Compound & Symmetry & Case & Theory & Remark & Result \\
\hline
Pt5Cu & P4/mmm & on the lattice of Au5Cu & r2SCAN meta-GGA & - & ⟨d_NN⟩ 2.803 angstrom; average of the 12 shortest interatomic distances from the Pt site 2.872 angstrom \\
BaOsF6(11-20) surface & R-3m, rhombohedral & 11.3 Å thick film & HSE06 hybrid DFT & - & ⟨d_NN⟩ 2.045 angstrom; film thickness measured between the outermost atomic centers 10.26 angstrom; smallest interatomic separation 1.906 angstrom \\
Sc2SnSi3O11 & P1, triclinic & in the Al2SnSi3O11 lattice & r2SCAN+D3(BJ) & - & ⟨d_NN⟩ 1.703 angstrom; average of the 5 shortest interatomic distances from the Sc site 2.020 angstrom \\
M'-YTaO4 & P2/c & +1.2% shear strain between [100] and [010] & HSE06 hybrid DFT & - & ⟨d_NN⟩ 1.971 angstrom; shortest Ta–neighbor distance in the first coordination shell 1.864 angstrom; longest center-to-vertex distance in the Ta coordination polyhedron 2.202 angstrom \\
Co4Ga3Ge(110) surface & P4/mmm, tetragonal & 4.0 Å thick film & DFT (PBEsol) & - & ⟨d_NN⟩ 2.464 angstrom; film thickness measured between the outermost atomic centers 2.390 angstrom; smallest interatomic separation 2.433 angstrom \\
ZrGeO4 & R-3m & on the lattice of ZrTiO4 & r2SCAN meta-GGA & - & ⟨d_NN⟩ 2.083 angstrom; average of the 8 shortest interatomic distances from the Ge site 2.099 angstrom \\
Cr2Zn & I4/mmm, tetragonal & in the Cr2Al lattice & DFT (PBEsol) & - & ⟨d_NN⟩ 2.424 angstrom; average of the 14 shortest interatomic distances from the Zn site 2.714 angstrom \\
NaLiNb2Se4(10-10) surface & P-3m1, trigonal & 6.1 Å thick film & r2SCAN meta-GGA & - & ⟨d_NN⟩ 2.613 angstrom; film thickness measured between the outermost atomic centers 5.309 angstrom; smallest interatomic separation 2.544 angstrom \\
ScZrCu4Ga2(11-20) surface & P-6m2, hexagonal & 10.4 Å thick film & r2SCAN meta-GGA & - & ⟨d_NN⟩ 2.549 angstrom; film thickness measured between the outermost atomic centers 8.449 angstrom; smallest interatomic separation 2.468 angstrom \\
Co2GaGe & Fm-3m & +2.25% uniaxial strain along [111], other dimensions held & DFT (PBEsol) & - & ⟨d_NN⟩ 2.480 angstrom; shortest Co–neighbor distance in the first coordination shell 2.479 angstrom; longest center-to-vertex distance in the Co coordination polyhedron 2.537 angstrom \\
CuNiO2 & R-3m, rhombohedral & in the CuFeO2 lattice & r2SCAN meta-GGA & doubtful: a control may not isolate what it is meant to, or may not be quite as described & ⟨d_NN⟩ 1.874 angstrom; average of the 6 shortest interatomic distances from the Ni site 1.952 angstrom \\
Fr2NaFeCl6(110) surface & Fm-3m, cubic & 11.0 Å thick film & HSE06 hybrid DFT & - & ⟨d_NN⟩ 2.674 angstrom; film thickness measured between the outermost atomic centers 10.74 angstrom; smallest interatomic separation 2.273 angstrom \\
Si2C(100) surface & I-4m2, tetragonal & 6.5 Å thick film & r2SCAN meta-GGA & - & ⟨d_NN⟩ 1.922 angstrom; film thickness measured between the outermost atomic centers 5.572 angstrom; smallest interatomic separation 1.821 angstrom \\
Sc2AgGa(110) surface & P4/mmm, tetragonal & 11.7 Å thick film & r2SCAN meta-GGA & - & ⟨d_NN⟩ 2.856 angstrom; film thickness measured between the outermost atomic centers 9.801 angstrom; smallest interatomic separation 2.783 angstrom \\
InGa2Al2P5 & I-4m2 & on the lattice of InGa2Al2As5 & HSE06 hybrid DFT & - & ⟨d_NN⟩ 2.482 angstrom; average of the 4 shortest interatomic distances from the P site 2.499 angstrom \\
CrRh2 & P63/mmc & (0001) surface, 19.1 Å film & r2SCAN meta-GGA & - & ⟨d_NN⟩ 2.503 angstrom; film thickness measured between the outermost atomic centers 16.70 angstrom; smallest interatomic separation 2.478 angstrom \\
Ba2NiCu(11-20) surface & R3m, rhombohedral & 4.3 Å thick film & r2SCAN meta-GGA & - & ⟨d_NN⟩ 2.618 angstrom; film thickness measured between the outermost atomic centers 2.592 angstrom; smallest interatomic separation 2.286 angstrom \\
Pd3CoPtNi7 & Pmm2, orthorhombic & in the Fe3CoPtNi7 lattice & r2SCAN meta-GGA & - & ⟨d_NN⟩ 2.490 angstrom; average of the 12 shortest interatomic distances from the Pd site 2.523 angstrom \\
SmOF & Pnma & (010) surface, 7.4 Å film & DFT (PBEsol) & - & ⟨d_NN⟩ 2.255 angstrom; film thickness measured between the outermost atomic centers 5.754 angstrom; smallest interatomic separation 2.194 angstrom \\
Sn2Ge3SeTe4 & Imm2 & (100) surface, 8.4 Å film & r2SCAN meta-GGA & - & ⟨d_NN⟩ 2.797 angstrom; film thickness measured between the outermost atomic centers 6.771 angstrom; smallest interatomic separation 2.614 angstrom \\
FeNi5 & Pmmm, orthorhombic & [001]–[010] shear strain: +1.12% & DFT (PBEsol) & - & ⟨d_NN⟩ 2.447 angstrom; shortest Fe–neighbor distance in the first coordination shell 2.452 angstrom; longest center-to-vertex distance in the Fe coordination polyhedron 2.471 angstrom \\
BaRh2In(11-20) surface & R-3m, rhombohedral & 9.2 Å thick film & r2SCAN meta-GGA & - & ⟨d_NN⟩ 2.692 angstrom; film thickness measured between the outermost atomic centers 7.418 angstrom; smallest interatomic separation 2.583 angstrom \\
KLaSn2O6 & I-42m, tetragonal & +2% biaxial (001) strain at constant perpendicular cell length & r2SCAN meta-GGA & - & ⟨d_NN⟩ 2.190 angstrom; shortest O–neighbor distance in the first coordination shell 2.065 angstrom; longest center-to-vertex distance in the O coordination polyhedron 2.098 angstrom \\
RuAl2 & Fddd, orthorhombic & -3% biaxial (001) strain at constant perpendicular cell length & r2SCAN meta-GGA & - & ⟨d_NN⟩ 2.552 angstrom; shortest Ru–neighbor distance in the first coordination shell 2.552 angstrom; longest center-to-vertex distance in the Ru coordination polyhedron 2.633 angstrom \\
BeCdSn2SbAs3 & Cm, monoclinic & -3.6% biaxial (001) strain at constant perpendicular cell length & r2SCAN meta-GGA & - & ⟨d_NN⟩ 2.367 angstrom; shortest Sb–neighbor distance in the first coordination shell 2.384 angstrom; longest center-to-vertex distance in the Sb coordination polyhedron 2.384 angstrom \\
Ga4NAs2Sb & I-42m & (100) surface, 5.5 Å film & r2SCAN meta-GGA & - & ⟨d_NN⟩ 2.203 angstrom; film thickness measured between the outermost atomic centers 3.221 angstrom; smallest interatomic separation 1.974 angstrom \\
Sn3S4Se2 & R3, rhombohedral & 2D form, 1L & HSE06+D3 & - & ⟨d_NN⟩ 2.588 angstrom; vertical height h between the lowest and highest atoms 3.035 angstrom; unit-cell edge length a 6.410 angstrom \\
Heusler TiFe2Sn & Fm-3m, cubic & [001]–[110] shear strain: +3.6% & HSE06 hybrid DFT & - & ⟨d_NN⟩ 2.534 angstrom; shortest Fe–neighbor distance in the first coordination shell 2.530 angstrom; longest center-to-vertex distance in the Fe coordination polyhedron 2.636 angstrom \\
Hg4SeTe3 & P-4m2 & on the lattice of Cd4SeTe3 & r2SCAN meta-GGA & - & ⟨d_NN⟩ 2.779 angstrom; average of the 4 shortest interatomic distances from the Hg site 2.795 angstrom \\
AlB2-type HfB2 & P6/mmm & +3% uniaxial strain along [1-100], other dimensions held & r2SCAN meta-GGA & - & ⟨d_NN⟩ 2.053 angstrom; shortest B–neighbor distance in the first coordination shell 1.818 angstrom; longest center-to-vertex distance in the B coordination polyhedron 1.872 angstrom \\
Sn3P4 & R-3m & (11-20) surface, 6.1 Å film & r2SCAN meta-GGA & - & ⟨d_NN⟩ 2.357 angstrom; film thickness measured between the outermost atomic centers 4.297 angstrom; smallest interatomic separation 2.152 angstrom \\
VTiCN & R3m, rhombohedral & in the VHfCN lattice & r2SCAN meta-GGA & - & ⟨d_NN⟩ 2.164 angstrom; average of the 6 shortest interatomic distances from the Ti site 2.198 angstrom \\